Simulation summary

When Ca7Sb3N2 in I4/mmm is calculated with r2SCAN+rVV10, the interband ε2 (0.5 eV) is 17, the interband ε2 (0.75 eV) is 10, the interband ε2 (1 eV) is 3.1, the interband ε2 (1.25 eV) is 2.6, the interband ε2 (1.5 eV) is 0.68 and the interband ε2 (2 eV) is 0.26.

When YHfPd6 in P4/mmm is calculated with DFT-r2SCAN, the interband ε2 (3 eV) is 23 and the interband ε2 (5 eV) is 9.2.

We ran DFT-r2SCAN on Pt₂Zr₂Mg in P4/mbm, tetragonal and found that its interband ε2 (0.5 eV) is 77, its interband ε2 (0.75 eV) is 63, its interband ε2 (1 eV) is 37, its interband ε2 (1.25 eV) is 29, its interband ε2 (1.5 eV) is 22 and its interband ε2 (2 eV) is 19.

When BiIn₄Pd₁₅ in P4/mmm, tetragonal is calculated with DFT-r2SCAN, the interband ε2 (3 eV) is 11 and the interband ε2 (5 eV) is 5.1.

When CrIrAl5 in P4/mmm is calculated with DFT-r2SCAN, the interband ε2 (3 eV) is 13 and the interband ε2 (5 eV) is 10.

When CuCeBaS₄ in P2₁/m, monoclinic is calculated with DFT-r2SCAN, the interband ε2 (0.5 eV) is 8.2, the interband ε2 (0.75 eV) is 16, the interband ε2 (1 eV) is 10, the interband ε2 (1.25 eV) is 9.2, the interband ε2 (1.5 eV) is 9.0 and the interband ε2 (2 eV) is 4.6.

We ran DFT-r2SCAN on Sc₆AsP₂S₃ in C2/m, monoclinic and found that its interband ε2 (0.5 eV) is 12, its interband ε2 (0.75 eV) is 5.1, its interband ε2 (1 eV) is 2.7, its interband ε2 (1.25 eV) is 1.6, its interband ε2 (1.5 eV) is 1.7 and its interband ε2 (2 eV) is 4.2.

We ran DFT-r2SCAN on Al₃ZnPa₂ in P6₃/mmc, hexagonal and found that its interband ε2 (3 eV) is 16 and its interband ε2 (5 eV) is 10.